| formula | theory | plasma energy ħω_p along a [eV] | plasma energy along the c axis [eV] |
|---|---|---|---|
| D023 titanium trialuminide | r²SCAN | 4.3 | 3.1 |